First-principles data

| Formula | Symmetry | Case | Theory | Theoretical energy gap [eV] | lab value |
|---|---|---|---|---|---|
| SrBePH | P3m1 | on the lattice of CaBePH | HSE06 | 1.91 | - |
| Ce3GeO8 | I-42m | - | HSE06 | 3.41 | - |
| Tc-Ni compound Tc7Ni | P-6m2, no. 187 | - | r²SCAN | 0.00 | - |
| La2EuB10O19 | C2, no. 5 | - | HSE06 | 2.97 | - |
| RbSe3S | P-1, no. 2 | - | HSE06 | 0.48 | - |
| Ta-Cu-Ru-Rh compound Ta8CuRuRh2 | I4/mmm, no. 139 | lattice parameters set to Zr8CuRuRh2 values | PBEsol | 0.00 | - |
| D019 Fe3Ga | P63/mmc, no. 194 | under uniaxial strain of +0.8% in the [0001] direction | HSE06 | 0.00 | - |
| Ca-Ag compound CaAg5 | F-43m, no. 216 | - | TPSS | 0.00 | - |
| Au-Cd-Ga compound AuCd5Ga4 | R-3m, no. 166 | - | PBEsol | 0.00 | - |
| ordered Na0.5Li0.5AuF4 | C2/m, no. 12 | (001) in-plane biaxial strain of +3.6% | GW (G0W0@r²SCAN) | 6.76 | - |
| ordered Mg0.4Cd0.2Zn0.4Se | Imm2, no. 44 | - | HSE06 | 2.42 | - |
| CdNiCl4 | C2/m | - | HSE06 | 4.40 | - |
| orthorhombic Cd2SnO4 | - | under uniaxial strain of +1.5% in the [001] direction | HSE06 | 2.03 | - |
| Ba2YbAg5S6 | C2/m | - | HSE06 | 0.83 | - |
| Pt-Ga-Sn compound Pt4GaSn | P4/mmm, no. 123 | (101) surface, slab thickness = 10.2 Å | PBEsol | 0.00 | - |
| InI | Cmcm | - | r²SCAN+rVV10 | 1.23 | - |
| Na2O | Fm-3m | - | RPBE | 1.83 | - |
| IrSBr | Pmmn, no. 59 | - | HSE06 | 1.12 | - |
| InO | I4/mmm | - | HSE06 | 1.64 | - |
| tin tungsten oxide SnWO4 | P2/c, no. 13 | - | HSE06 | 3.10 | SnWO4 (β (cubic), P213): band gap = 2.7 eV (direct, approximate) |
| KNa2Au3As2 | R-3m | - | HSE06 | 0.75 | - |
| V3B3C | Cmcm, no. 63 | - | r²SCAN | 0.00 | - |
| barium palladium platinum antimonide Ba2Pd3PtSb4 | P-4m2, no. 115 | - | HSE06 | 0.00 | - |
| AgInGeSe4 | I-4, no. 82 | - | HSE06 | 1.88 | AgInGeSe4 (tetragonal): band gap = 1.58 eV |